| formula | symmetry | theory | remark | result |
|---|---|---|---|---|
| SnWS4 | P-6m2, No. 187 | rVV10 | - | unit cell volume (Z = 1) 124.8 Å³ |
| 27R-carborundum | R3m, No. 160 | GGA-PBEsol | - | unit cell volume (hexagonal axes) 557.8 Å³; number of formula units Z 27; volume per atom 10.33 Å³ |
| Sb6Te3Se | Pm, No. 6 | PET-MAD-S 1.6 (machine-learned potential) | - | unit cell volume 307.5 Å³; number of formula units Z 1; volume per atom 30.75 Å³ |
| TaCo6Al5 | Cmmm, No. 65 | PET-OMat-S (machine-learned potential) | - | unit cell volume 292.1 Å³; number of formula units Z 2 |
| Ba6MgAg2 | Immm, No. 71 | r²SCAN | - | unit cell volume (Z = 4) 1659 Å³ |
| Y2ScAl | Imm2, No. 44 | r²SCAN | - | unit cell volume (Z = 2) 210.5 Å³ |
| Mg4Pb3S6Se | R3m | LDA | - | unit cell volume (hexagonal axes) 1137 Å³; number of formula units Z 3 |
| Nb3S4 | P63/m, No. 176 | GGA-PBEsol | - | unit cell volume (Z = 2) 262.2 Å³ |
| WTiSe2Te2 | P3m1, No. 156 | PBE+rVV10L | - | unit cell volume (6 atoms) 143.1 Å³ |
| NbCu2 | P6/mmm, No. 191 | BLYP | - | unit cell volume (Z = 1) 42.69 Å³; volume per atom 14.23 Å³ |
| C18H10O2 | P21/c | rVV10 | - | unit cell volume (Z = 2) 583.5 Å³ |
| Au6AlP3 | P21/c, No. 14 | r2SCAN+rVV10 | - | unit cell volume (Z = 8) 1471 Å³ |
| BaTiAs2O8 | P-3 | HSE06 | - | unit cell volume (12 atoms) 176.4 Å³ |
| SnGe | P3m1 | r²SCAN | - | unit cell volume 231.1 Å³; number of formula units Z 4; volume per atom 28.89 Å³ |
| Ra2SrCaBr8 | C2/m | HSE06 | - | unit cell volume (24 atoms) 878.6 Å³; volume per atom 36.61 Å³ |
| TaNb2WC4 | R3m, No. 160 | r²SCAN | - | unit cell volume (hexagonal axes) 263.6 Å³; number of formula units Z 3; volume per atom 10.98 Å³ |
| Ag2AsS3 | Imm2 | TM | doubtful: it relaxed to a cell whose proportions differ from the given one's by over 8% | unit cell volume 260.1 Å³; number of formula units Z 2 |
| CuGa2AsS2 | I-4m2, No. 119 | HSE06+D3 | - | unit cell volume (Z = 2) 233.8 Å³ |
| Zn2ZrO4 | Imma, No. 74 | SevenNet-0 (machine-learned potential) | - | unit cell volume 345.4 Å³; number of formula units Z 4; volume per atom 12.34 Å³ |
| ZrGeTe3Se | Cmc21, No. 36 | r2SCAN+rVV10 | - | unit cell volume (Z = 4) 700.1 Å³ |
| LaScHfO5 | I4/mmm, No. 139 | r²SCAN | - | unit cell volume (32 atoms) 518.4 Å³; volume per atom 16.20 Å³ |
| Ca2BiTaO6 | Pmm2 | rVV10 | - | unit cell volume (Z = 1) 167.7 Å³; volume per atom 16.77 Å³ |
| CeRu3Si2 | Cccm | r²SCAN | - | unit cell volume 385.7 Å³; number of atoms in the cell 24 |
| ZnSnCl6 | P312, No. 149 | r²SCAN | - | unit cell volume (Z = 1) 180.4 Å³; volume per atom 22.55 Å³ |
| RbYS2 | R-3m, No. 166 | GGA-PBEsol | - | unit cell volume (hexagonal axes) 317.0 Å³; number of formula units Z 3 |
| Mn3Ge | Pm-3m, No. 221 | MACE-MPA-0 (machine-learned potential) | - | unit cell volume (4 atoms) 49.11 Å³ |
| BiCu2PS2 | I4/mmm, No. 139 | GGA-PBEsol | - | unit cell volume (Z = 2) 242.5 Å³ |
| cubic SrVO3 | Pm-3m, No. 221 | LDA | doubtful | unit cell volume 54.09 Å³; number of formula units Z 1; volume per atom 10.82 Å³ |
| BeZnSn2As4 | I-42m, No. 121 | SCAN | - | unit cell volume (Z = 2) 378.1 Å³ |
| N | P63/mmc | HSE06+D3 | doubtful: two programs disagree under rev-vdW-DF2 | unit cell volume 86.56 Å³; number of atoms in the cell 4 |
| NaTl2NbSe4 | I-42m, No. 121 | TPSS | - | unit cell volume (16 atoms) 473.1 Å³ |
| CaCd2ZnSe4 | R3m, No. 160 | PET-MAD-S 1.6 (machine-learned potential) | - | unit cell volume (hexagonal axes) 690.5 Å³; number of atoms in the cell 24 |